DFT results

orthorhombic Bi3Ga5PSb (Imm2) / optPBE-vdW / unit cell volume 607.2 Å³ / number of formula units Z 2
V5Mo (P-3m1) / DFT (r2SCAN) / unit cell volume 82.62 Å³ / number of formula units Z 1
tetragonal Sn2Zr (I4/mcm) / r2SCAN+D3(BJ)+SOC / volume of the conventional unit cell 315.4 Å³ / number of atoms in the cell 12 / volume per atom 26.28 Å³
monoclinic BiO8Se2V (P21/c) / PBE+U (remark: it relaxed far from the starting structure) / unit cell volume 1453 Å³ / number of atoms in the cell 96
rhombohedral Al2S3 (R-3) / DFT (LDA) / unit cell volume (hexagonal axes, Z = 6) 511.7 Å³
orthorhombic GeSi (Imm2) / GFN1-xTB (tight binding) / unit-cell volume 277.7 Å³ / number of formula units Z 6
WC-type HfS / DFT-PBE / unit cell volume (2 atoms) 34.35 Å³ / volume per atom 17.17 Å³
rutile O2W (P42/mnm) / DFT-PBE / unit-cell volume (6 atoms) 67.81 Å³
rhombohedral AuPd2RhSc4 (R-3m) / DFT (r2SCAN) / cell volume (hexagonal axes) 430.9 Å³ / number of formula units Z 3
tetragonal Nb3Pd4Ta (I4/mmm) / DFT (r2SCAN) / unit cell volume 257.4 Å³ / number of formula units Z 2
trigonal C16GeSi15 (P3m1) / r2SCAN+rVV10 / volume of the conventional unit cell 332.8 Å³ / number of formula units Z 1
orthorhombic FeSe4Ta (Pmn21) / r2SCAN+rVV10 / cell volume V 502.1 Å³ / number of atoms in the cell 24 / volume per atom 20.92 Å³
cubic Ba2O6TeZn (Fm-3m) / PBEsol+U / conventional cell volume 526.9 Å³ / number of formula units Z 4 / volume per atom 13.17 Å³
trigonal CN3VW3 (P3m1) / DFT (r2SCAN) / cell volume V 79.09 Å³ / number of formula units Z 1
β-AlF6K3 / PBE0 / unit cell volume 1552 Å³ / number of atoms in the cell 100 / volume per atom 15.52 Å³
trigonal AgAsO8V2 (P-3m1) / DFT (r2SCAN) / volume of the unit cell 161.6 Å³ / number of formula units Z 1
monoclinic Al13Co4 (C2/m) / DFT (r2SCAN) / conventional cell volume (102 atoms) 1430 Å³ / volume per atom 14.02 Å³
rhombohedral NdTe2Tl (R-3m) / SevenNet-l3i5 (machine-learned potential) / unit cell volume (hexagonal axes, Z = 3) 447.2 Å³
orthorhombic Cs2MnTe2 (Ibam) / r2SCAN+rVV10 / conventional cell volume 855.4 Å³ / number of formula units Z 4
orthorhombic BaSb2Ti (Cmcm) / DFT (r2SCAN) / conventional cell volume 510.8 Å³ / number of formula units Z 4 / volume per atom 31.93 Å³
rhombohedral Cr4Ga (R-3m) / DFT (r2SCAN) / conventional cell volume (hexagonal axes, 15 atoms) 198.0 Å³ / volume per atom 13.20 Å³
tetragonal Cr12Ga2Sn (I4/m) / MACE-MPA-0 (machine-learned potential) / unit cell volume (30 atoms) 380.6 Å³
CrSi2 (P4/mmm) / hybrid DFT (HSE06) (remark: not the ground state) / cell volume V 40.40 Å³ / number of atoms in the cell 3
Mg2TaO3 (C2/m) / DFT (r2SCAN) / unit cell volume (12 atoms) 119.2 Å³ / volume per atom 9.931 Å³